Calculated properties

Formula	Space group	Functional	Direction-averaged hole mass mh (harmonic mean) [m_e]
LiSbS2	P3m1	r²SCAN+D3(BJ)	0.166